D022 TiAl3 / PBEsol / V/N: 15.6 Å3/atom
ScInN2 [P3m1, No. 156], -3% biaxial (0001) strain at constant perpendicular cell length / LDA / computed band gap: 1.87 eV
YGe2Br4F3 [P-6m2, No. 187] / r2SCAN+rVV10 / ρ: 3.82 g/cm3 / decomposition energy (negative if stable): 412 meV per atom / cohesive energy: 3.85 eV atom⁻¹ / total DOS at the Fermi energy: 0.16 per eV per atom
LiY2AlSi2 [P-62m] / r²SCAN / ρ: 3.73 g/cm3 / decomposition energy (negative if stable): 86 meV per atom / cohesive energy: 4.38 eV atom⁻¹ / total DOS at the Fermi energy: 0.44 per eV per atom